- SrTiO3 (100) [Pm-3m]/PtF4 (010) [Fdd2] interface: r2SCAN+rVV10 shortest distance across 2.51 Å
- FePt (101) [P4/mmm]/La2SiO5 (010) [P2_1/c] interface: r2SCAN+rVV10 shortest distance across 1.94 Å, interface dipole 1.52 eV
- Ni2Si (101) [Pnma]/Ag2O (110) [Pn-3m] interface: r2SCAN+rVV10 shortest distance across 1.64 Å, interface dipole 0.488 eV
- Ta (111) [Im-3m]/CaGa2As2 (10-14) [R-3m] interface: r2SCAN+rVV10 shortest distance across 2.57 Å, interface dipole 0.308 eV